Within r²SCAN+rVV10 with HSE06 band edges, 1L WSe2 in contact with In(101) (remark: this method failed a lab check: a barrier's change between two contacts, against spectra) is found to have an electron barrier of 0.485 eV and a hole barrier of 1.265 eV. Within r²SCAN+rVV10 with HSE06 band edges, AlTi4N3(0001) on top of ZnTe(100) (remark: this method failed a lab check: a barrier's change between two metals on one substrate) is found to have an electron barrier of 0.68 eV and a hole barrier of 1.35 eV.